Computed values

Within HLE17, a 2D form of Mg3Sn5O8 in Cmm2, no. 35 (1 layer thick) (remark: doubtful) is found to have a CBM depth below vacuum of 2.89 eV.
The (010) surface of BiHP4O12 in P-1 (ending in H (out of HO) over O, O, P, O (out of HO) and PO, from the bulk band edges) was studied in hybrid DFT (HSE06), where its CBM depth below vacuum equals 2.38 eV.